According to DFT (r2SCAN), Mn6RhPt (P4/mmm) has a mean absorption of a small sphere in water from 400 to 700 nm of 12.4 μm² per μm³.